half-Heusler PtMgSb / DFT-r2SCAN / mean atoms-in-molecules (AIM) charge on Mg: 1.63 e / mean atoms-in-molecules (AIM) charge on Pt: -1.73 e / mean atoms-in-molecules (AIM) charge on Sb: 0.10 e